At the r2SCAN+U level, CaNi2O4 (C2/m) shows a per-atom electron population of the occupied Ni(3d) states of 8.1, an occupied Ni 3d band center relative to the valence band maximum of -3.81 eV, a per-atom electron population of the occupied O(2p) states of 5.1 and an occupied O 2p band center relative to the valence band maximum of -3.35 eV.
At the DFT (PBEsol) level, MgTiGa2 (P4/mmm) (on the lattice of MgZrGa2) shows a basal-plane ρλ of 15.72 10⁻¹⁶ Ω m² and a ρλ figure of merit for c-axis transport of 14.23 10⁻¹⁶ Ω m².
At the HSE06 hybrid DFT level, BaPtGa (P63/mmc) (same cell size and shape as SrPtGa) shows a calculated VBM–CBM gap of 0.00 eV.
According to r2SCAN meta-GGA, IrSn on diamond(110) has an areal energy density of the interface of 4.30 J/m².
According to r2SCAN meta-GGA, SrPtGa3 (I4mm) has a hyperbolic spectral bandwidth Δ(ħω) of 0.00 eV and an avg. Im ε_inter for λ from 800 to 2500 nm of 36.
At the DFT (PBEsol) level, CoNiAs (P4/nmm) shows a formation enthalpy of -0.28 eV per atom.
According to r2SCAN+rVV10, MgHg2Cd2Te5 (I-4m2) has a density of 6.22 g/cc, an energy above the lowest-energy combination of other phases of 4 meV per atom and a cohesive energy (E_coh) of 2.32 eV per atom.
At the r2SCAN+U level, CuPdO2 (Pmmm) shows an imaginary part of the dielectric constant due to interband transitions at 0.5 eV of 0.18, an imaginary part of the dielectric constant due to interband transitions at 0.75 eV of 0.48, an imaginary part of the dielectric constant due to interband transitions at 1 eV of 2.1, an imaginary part of the dielectric constant due to interband transitions at 1.25 eV of 1.7, an imaginary part of the dielectric constant due to interband transitions at 1.5 eV of 9.9 and an imaginary part of the dielectric constant due to interband transitions at 2 eV of 9.6.
At the DFT (PBEsol) level, KHgBr3 (Pm-3m) shows a V/N of 33.4 Å^3/atom.
At the DFT (PBEsol) level, Nb2V3Mo2 (R-3m) shows a bulk modulus B of 213 GPa.
According to r2SCAN+rVV10, amorphous Hf39Y33Al28 oxide (remark: a learned potential made the glass) has a density of 6.549 g/cc, a Young's modulus (Y) of 135 GPa, an average coordination number of the cations of 5.87, an average bond distance of 2.116 Å and a formation energy of -3.65 eV per atom.
At the DFT (PBEsol) level, Pu2Zn3Pd (R-3m) (remark: not the ground state) shows a formation enthalpy of -0.39 eV per atom.
At the DD-r2SCANH level, HF (hydrogen fluoride) (Cmc21) (under an applied pressure of 1 GPa) shows a calculated VBM–CBM gap of 15.27 eV.
According to r2SCAN meta-GGA, NaCu3TiS4 (P-43m) has a V/N of 19.7 Å^3/atom.
At the r2SCAN+rVV10 shifted to the HSE06 gap level, Rb4SnS4 (P-43n) shows a direct absorption onset at α = 10 μm⁻¹ of 4.15 eV, an α at 589 nm (direct transitions only) of 0.00 per μm and an ideal solar conversion efficiency of a 0.5 micron thick PV cell without phonon-assisted absorption of 0.3 %.
At the r2SCAN meta-GGA level, SrGaSn3 (C2/m) shows a formation enthalpy of -0.27 eV per atom.